r2SCAN and r2SCAN+rVV10 gives KLaGeS4 in P21 (remark: signs depend on the cell's orientation) an electro-optic coefficient r22 of -2.08 pm/V, an electro-optic coefficient r12 of 1.60 pm/V, an electro-optic coefficient r32 of 1.32 pm/V, an electro-optic coefficient r61 of 0.68 pm/V, an electro-optic coefficient r52 of -0.61 pm/V and an electro-optic coefficient r43 of 0.39 pm/V.